DFT results

Task: estimate the DFT-r2SCAN result for Na2PaIrO6 [C2/m, no. 12].
Answer: electrons per atom (filled shells, O 2p) 4.8 and band centre from the Fermi level (filled shells, O 2p) -3.60 eV

Task: estimate the r2SCAN+rVV10 result for Tl2SnTeSe5 [Cmc2_1, no. 36].
Answer: electrons per atom (filled shells, Tl 6s) 1.9, band centre from the valence band top (filled shells, Tl 6s) -4.57 eV, electrons per atom (filled shells, Tl 6p) 1.1, electrons per atom (filled shells, Sn 5s) 1.3, band centre from the valence band top (filled shells, Sn 5s) -8.52 eV and electrons per atom (filled shells, Sn 5p) 2.1

Q: What does DFT-r2SCAN give for elpasolite Cs2KLuF6?
A: The electrons per atom (filled shells, Lu 4f) is 14, the band centre from the valence band top (filled shells, Lu 4f) is -0.27 eV, the electrons per atom (filled shells, F 2p) is 5.7 and the band centre from the valence band top (filled shells, F 2p) is -1.90 eV.

Task: estimate the DFT-r2SCAN result for Y3RuIn5 [P-62m, no. 189].
Answer: electrons per atom (filled shells, In 5p) 2.3 and band centre from the Fermi level (filled shells, In 5p) -2.45 eV

Q: What does DFT-r2SCAN give for Ti2PdPtSn2 [Pm, no. 6]?
A: The electrons per atom (filled shells, Sn 5s) is 1.4, the band centre from the valence band top (filled shells, Sn 5s) is -7.63 eV, the electrons per atom (filled shells, Sn 5p) is 3.1 and the band centre from the valence band top (filled shells, Sn 5p) is -2.71 eV.

Task: estimate the r2SCAN+rVV10 result for Al(NH3)2Br3 [C2/m, no. 12].
Answer: electrons per atom (filled shells, Al 3p) 0.9, band centre from the valence band top (filled shells, Al 3p) -3.49 eV, electrons per atom (filled shells, N 2p) 4.3, band centre from the valence band top (filled shells, N 2p) -6.47 eV, electrons per atom (filled shells, H 1s) 0.5 and band centre from the valence band top (filled shells, H 1s) -7.25 eV

Task: estimate the DFT-r2SCAN result for ZrWMn [Imma, no. 74].
Answer: electrons per atom (filled shells, Zr 4d) 3.1, band centre from the Fermi level (filled shells, Zr 4d) -1.91 eV, electrons per atom (filled shells, W 5d) 5.1, band centre from the Fermi level (filled shells, W 5d) -2.40 eV, electrons per atom (filled shells, Mn 3d) 5.7 and band centre from the Fermi level (filled shells, Mn 3d) -2.21 eV

Task: estimate the DFT-r2SCAN result for Ag2TaV2S6 [P-1].
Answer: electrons per atom (filled shells, Ag 4d) 9.8, band centre from the valence band top (filled shells, Ag 4d) -4.20 eV, electrons per atom (filled shells, Ta 5d) 3.6, electrons per atom (filled shells, V 3d) 3.7, band centre from the valence band top (filled shells, V 3d) -1.99 eV and electrons per atom (filled shells, S 3p) 4.7

Q: What does DFT-r2SCAN give for SrMg2ZnGa [I4mm]?
A: The electrons per atom (filled shells, Zn 3d) is 10, the band centre from the Fermi level (filled shells, Zn 3d) is -7.28 eV, the electrons per atom (filled shells, Ga 4s) is 1.7, the band centre from the Fermi level (filled shells, Ga 4s) is -5.98 eV, the electrons per atom (filled shells, Ga 4p) is 3.6 and the band centre from the Fermi level (filled shells, Ga 4p) is -1.58 eV.

Q: What does DFT-r2SCAN give for La2MgZr [P4/mmm, no. 123]?
A: The electrons per atom (filled shells, La 5d) is 2.7, the band centre from the Fermi level (filled shells, La 5d) is -1.18 eV, the electrons per atom (filled shells, La 4f) is 0.1, the band centre from the Fermi level (filled shells, La 4f) is -0.65 eV, the electrons per atom (filled shells, Zr 4d) is 2.9 and the band centre from the Fermi level (filled shells, Zr 4d) is -0.87 eV.

Q: What does DFT-r2SCAN give for Fe6Pd12Cu [R-3, no. 148]?
A: The electrons per atom (filled shells, Fe 3d) is 6.4, the band centre from the Fermi level (filled shells, Fe 3d) is -3.57 eV, the electrons per atom (filled shells, Pd 4d) is 9.3, the band centre from the Fermi level (filled shells, Pd 4d) is -3.15 eV, the electrons per atom (filled shells, Cu 3d) is 9.8 and the band centre from the Fermi level (filled shells, Cu 3d) is -2.23 eV.

Task: estimate the DFT-r2SCAN result for CaLa2Au8 [C2/m].
Answer: electrons per atom (filled shells, La 5d) 2.3, band centre from the Fermi level (filled shells, La 5d) -3.28 eV, electrons per atom (filled shells, La 4f) 0.2, band centre from the Fermi level (filled shells, La 4f) -2.89 eV, electrons per atom (filled shells, Au 5d) 9.7 and band centre from the Fermi level (filled shells, Au 5d) -4.56 eV

Task: estimate the DFT-r2SCAN result for Sr2RhPt3In4 [P-4m2, no. 115].
Answer: electrons per atom (filled shells, In 5p) 2.2 and band centre from the Fermi level (filled shells, In 5p) -3.00 eV

Task: estimate the r2SCAN+rVV10 result for Rb2GeOTeSe [C2/m].
Answer: electrons per atom (filled shells, Se 4p) 4.9 and band centre from the valence band top (filled shells, Se 4p) -1.30 eV

Q: What does DFT-r2SCAN give for EuOsRhB2 [F222, no. 22]?
A: The electrons per atom (filled shells, Rh 4d) is 8.2, the band centre from the Fermi level (filled shells, Rh 4d) is -2.97 eV, the electrons per atom (filled shells, B 2p) is 2.3 and the band centre from the Fermi level (filled shells, B 2p) is -3.52 eV.

Task: estimate the DFT-r2SCAN result for RhIrIn2 [Fm-3m, no. 225].
Answer: electrons per atom (filled shells, In 5p) 2.0 and band centre from the Fermi level (filled shells, In 5p) -4.60 eV

Task: estimate the DFT-r2SCAN result for VNi6Pt2 [C2/m, no. 12].
Answer: electrons per atom (filled shells, V 3d) 3.9, band centre from the Fermi level (filled shells, V 3d) -2.77 eV, electrons per atom (filled shells, Ni 3d) 8.8, band centre from the Fermi level (filled shells, Ni 3d) -2.15 eV, electrons per atom (filled shells, Pt 5d) 9.0 and band centre from the Fermi level (filled shells, Pt 5d) -4.30 eV

Q: What does r2SCAN+rVV10 give for Rb2FeCrSe4 [Fddd, no. 70]?
A: The electrons per atom (filled shells, Se 4p) is 4.8 and the band centre from the valence band top (filled shells, Se 4p) is -2.55 eV.

Q: What does r2SCAN+rVV10 give for Y6PtTe3Se2 [C2/m]?
A: The electrons per atom (filled shells, Y 4d) is 2.1, the band centre from the Fermi level (filled shells, Y 4d) is -3.17 eV, the electrons per atom (filled shells, Pt 5d) is 8.9, the band centre from the Fermi level (filled shells, Pt 5d) is -3.77 eV, the electrons per atom (filled shells, Te 5s) is 1.6 and the band centre from the Fermi level (filled shells, Te 5s) is -12.50 eV.

Task: estimate the r2SCAN+U result for K2TaWO6 [Fm-3m, no. 225].
Answer: electrons per atom (filled shells, O 2p) 4.9 and band centre from the Fermi level (filled shells, O 2p) -5.20 eV

Q: What does r2SCAN+rVV10 give for Ba2UTiS6 [C2/m, no. 12]?
A: The electrons per atom (filled shells, Ba 5p) is 6.0, the band centre from the Fermi level (filled shells, Ba 5p) is -13.43 eV, the electrons per atom (filled shells, U 6d) is 2.8, the electrons per atom (filled shells, U 5f) is 2.9, the band centre from the Fermi level (filled shells, U 5f) is -1.72 eV and the electrons per atom (filled shells, Ti 3d) is 2.7.

Task: estimate the r2SCAN+rVV10 result for Rb2K2HgAs2 [R-3m].
Answer: electrons per atom (filled shells, Rb 4p) 6.0, band centre from the valence band top (filled shells, Rb 4p) -11.94 eV, electrons per atom (filled shells, K 3p) 6.0, band centre from the valence band top (filled shells, K 3p) -14.51 eV, electrons per atom (filled shells, Hg 5d) 9.9 and band centre from the valence band top (filled shells, Hg 5d) -7.07 eV

Q: What does r2SCAN+U give for TlBaSrYCu2O7 [Pm, no. 6]?
A: The electrons per atom (filled shells, Tl 6s) is 0.9, the band centre from the valence band top (filled shells, Tl 6s) is -5.39 eV, the electrons per atom (filled shells, Tl 6p) is 0.8, the band centre from the valence band top (filled shells, Tl 6p) is -2.57 eV, the electrons per atom (filled shells, Ba 5p) is 5.9 and the band centre from the valence band top (filled shells, Ba 5p) is -11.00 eV.

Q: What does DFT-r2SCAN give for Sr8Rh3Ag2 [Cmmm, no. 65]?
A: The electrons per atom (filled shells, Rh 4d) is 9.1, the band centre from the Fermi level (filled shells, Rh 4d) is -1.38 eV, the electrons per atom (filled shells, Ag 4d) is 9.9 and the band centre from the Fermi level (filled shells, Ag 4d) is -5.06 eV.

Task: estimate the DFT-r2SCAN result for La3Ru2Ga3 [C2/m, no. 12].
Answer: electrons per atom (filled shells, La 5d) 2.1, band centre from the Fermi level (filled shells, La 5d) -2.13 eV, electrons per atom (filled shells, La 4f) 0.2, band centre from the Fermi level (filled shells, La 4f) -1.33 eV, electrons per atom (filled shells, Ru 4d) 7.4 and band centre from the Fermi level (filled shells, Ru 4d) -2.11 eV

Task: estimate the DFT-r2SCAN result for YPdAl2 [Cmcm, no. 63].
Answer: electrons per atom (filled shells, Y 4d) 2.1, band centre from the Fermi level (filled shells, Y 4d) -2.22 eV, electrons per atom (filled shells, Pd 4d) 9.3, band centre from the Fermi level (filled shells, Pd 4d) -3.93 eV, electrons per atom (filled shells, Al 3p) 2.2 and band centre from the Fermi level (filled shells, Al 3p) -2.72 eV

Task: estimate the DFT-r2SCAN result for Pb2ZrTiO6 (lead zirconate titanate 50/50) [I4mm, no. 107].
Answer: electrons per atom (filled shells, Pb 6s) 1.9, band centre from the valence band top (filled shells, Pb 6s) -5.70 eV, electrons per atom (filled shells, Pb 6p) 0.9, band centre from the valence band top (filled shells, Pb 6p) -3.28 eV, electrons per atom (filled shells, Zr 4d) 1.8 and band centre from the valence band top (filled shells, Zr 4d) -3.51 eV

Task: estimate the DFT-r2SCAN result for Ni6S5 [Cmc21].
Answer: electrons per atom (filled shells, Ni 3d) 8.7, band centre from the Fermi level (filled shells, Ni 3d) -2.31 eV, electrons per atom (filled shells, S 3p) 4.6 and band centre from the Fermi level (filled shells, S 3p) -4.99 eV

Q: What does DFT-r2SCAN give for Ni5GaAl4 [P4/mmm, no. 123]?
A: The electrons per atom (filled shells, Al 3p) is 2.4 and the band centre from the Fermi level (filled shells, Al 3p) is -4.61 eV.

Q: What does DFT-r2SCAN give for Y3Ni8Sn [R3m, no. 160]?
A: The electrons per atom (filled shells, Y 4d) is 2.4, the band centre from the Fermi level (filled shells, Y 4d) is -2.66 eV, the electrons per atom (filled shells, Ni 3d) is 8.9, the band centre from the Fermi level (filled shells, Ni 3d) is -1.84 eV, the electrons per atom (filled shells, Sn 5s) is 1.4 and the band centre from the Fermi level (filled shells, Sn 5s) is -8.23 eV.

Q: What does r2SCAN+U give for FrRa2Co2F9 [R3m, no. 160]?
A: The electrons per atom (filled shells, Co 3d) is 7.1, the band centre from the valence band top (filled shells, Co 3d) is -2.13 eV, the electrons per atom (filled shells, F 2p) is 5.8 and the band centre from the valence band top (filled shells, F 2p) is -3.27 eV.

Task: estimate the DFT-r2SCAN result for ScTiMo2C3 [Cm].
Answer: electrons per atom (filled shells, C 2p) 3.2 and band centre from the Fermi level (filled shells, C 2p) -4.12 eV